- Cs$_{3}$I$_{6}$In$_{2}$Tl (C2/m): r²SCAN+rVV10 enthalpy of formation -1.13 eV atom⁻¹
- WB4 (P63/mmc): AM05 enthalpy of formation -0.28 eV atom⁻¹
- CdAl3Sb5 (P2/c): r²SCAN+rVV10 enthalpy of formation -0.13 eV atom⁻¹
- Ag2CuSnS4 (I-4): LDA enthalpy of formation -0.31 eV atom⁻¹
- K2Cd(CN)4 (Fd-3m): RPBE enthalpy of formation -0.09 eV atom⁻¹
- sillenite Bi$_{12}$O$_{20}$Si: HSE06, corrected for spin-orbit coupling enthalpy of formation -1.14 eV atom⁻¹
- CaYMn2O6 (Pmn21): r²SCAN+U enthalpy of formation -2.81 eV atom⁻¹
- La2Ag2Zn3 (C2/m): r2SCAN enthalpy of formation -0.31 eV atom⁻¹
- CdBeSe2 (Cm): r2SCAN enthalpy of formation -0.80 eV atom⁻¹
- Bi2CoSnO6 (P21/c): r²SCAN+U enthalpy of formation -1.49 eV atom⁻¹
- LaGdCuTiO6 (P21): r²SCAN+U enthalpy of formation -3.10 eV atom⁻¹
- Hf2Mo3O10 (P21/c), no spin: r2SCAN enthalpy of formation -2.76 eV atom⁻¹
- ordered BaAl$_{1.5}$Ga$_{0.5}$Se$_{4}$ (Pm): r2SCAN enthalpy of formation -1.47 eV atom⁻¹
- Ca$_{2}$Cu$_{9}$Y (P6$_{3}$/mmc): r2SCAN enthalpy of formation -0.13 eV atom⁻¹
- NaORb (P4/nmm): rev-vdW-DF2 enthalpy of formation -1.21 eV atom⁻¹
- Ga$_{2}$Se (P$\bar{3}$m1): r²SCAN+rVV10 enthalpy of formation -0.24 eV atom⁻¹
- N$_{3}$NbSr$_{2}$ (Cmc2$_{1}$): r2SCAN enthalpy of formation -1.29 eV atom⁻¹
- Lu2ZrS5 (Pnma): vdW-DF-cx enthalpy of formation -1.94 eV atom⁻¹
- AgCo$_{4}$La$_{8}$ (C2/m): r2SCAN enthalpy of formation 0.01 eV atom⁻¹
- BaSr6PbBe4Ti7O26 (P1): r2SCAN enthalpy of formation -3.22 eV atom⁻¹
- Nb0.233Ni0.767B (Cmcm), random alloy: r2SCAN (remark: The cell didn't keep the structure that is given, since its atoms moved up to 1.1 Å from their sites, so its values are those of a distorted form) enthalpy of formation -0.28 eV atom⁻¹
- PtRu$_{2}$Sc$_{4}$Sn (R$\bar{3}$m): r2SCAN enthalpy of formation -0.79 eV atom⁻¹
- B$_{5}$C$_{7}$Fe$_{2}$ (Amm2): PBEsol enthalpy of formation 0.06 eV atom⁻¹
- Cu$_{2}$InO$_{2}$ScTe$_{2}$ (P4mm): SevenNet-l3i5 (machine-learned potential) enthalpy of formation -1.19 eV atom⁻¹
- NaB3O5 (Pna21): r²SCAN+rVV10 enthalpy of formation -2.58 eV atom⁻¹ [expt.: NaB3O5 (monoclinic, P21/c): formation enthalpy -2299.1 kJ/mol (298 K)]
- MoRh$_{5}$V$_{4}$ (P4/mmm): r2SCAN enthalpy of formation -0.36 eV atom⁻¹
- Zr2NbMn2 (Immm): BEEF-vdW enthalpy of formation -0.07 eV atom⁻¹
- H$_{8}$LiN$_{3}$ (C222$_{1}$): r²SCAN+rVV10 enthalpy of formation -0.42 eV atom⁻¹
- Cl$_{6}$InRbZn (P$\bar{3}$1c): r²SCAN+rVV10 enthalpy of formation -1.65 eV atom⁻¹
- BaCuPdSi (R3m): PET-MAD-S 1.6 (machine-learned potential) enthalpy of formation -0.52 eV atom⁻¹
- Pt$_{7}$Ti (I4/mmm): r2SCAN enthalpy of formation -0.51 eV atom⁻¹
- Ga4Se5S (Cm): LDA enthalpy of formation -0.58 eV atom⁻¹